Calculated properties

DFT (r2SCAN) predicts that the (100) surface of RbNa2P [Fm-3m] (remark: may be polar) has a γ_surf of 0.65 J m-2.
DFT (r2SCAN) gives the (001) surface plane of zirconium antimonide (Zr3Sb) [P4_2/n] a γ_surf of 1.47 J m-2.
DFT (r2SCAN) predicts that the (110) surface plane of ordered Ge0.0625Si0.9375C [P-42m] has a γ_surf of 3.15 J m-2.
MACE-MPA-0 (machine-learned potential) gives the (110) surface of RhNi4 [I4/mmm] (3.6 Å film) a γ_surf of 2.08 J m-2.
MS-PBEl gives the (001) surface plane of ordered CdS0.5Se0.5 [Pmmn] (7.8-Å-thick slab) (remark: doubtful: it includes the strain energy of another functional's geometry) a γ_surf of 0.35 J m-2.
DFT (r2SCAN) gives the (0001) surface of CuAl2TaN4 [P-3m1] (remark: may be polar) a γ_surf of 1.95 J m-2.
DFT (r2SCAN) gives the (012) surface plane of lutetium copper oxide (Lu3CuO6) [P-1] (top layer O, then O and LuO) a γ_surf of 1.27 J m-2.
DFT (r2SCAN) predicts that the (211) surface plane of TaCuAl intermetallic [Amm2] has a γ_surf of 2.49 J m-2.
r2SCAN+rVV10 gives the (11-21) surface plane of lead(IV) sulfide [P-3m1] a γ_surf of 0.31 J m-2.
DFT-PBEsol predicts that the (201) surface plane of niobium chromium carbide (Nb2Cr2C3) [C2/m] (spin-restricted) has a γ_surf of 2.47 J m-2.
DFT (r2SCAN) predicts that the (111) surface plane of L12 Ni3Fe has a γ_surf of 2.26 J m-2.
DFT (r2SCAN) predicts that the (123) surface plane of Sc6Pd5 intermetallic [Immm] has a γ_surf of 1.28 J m-2.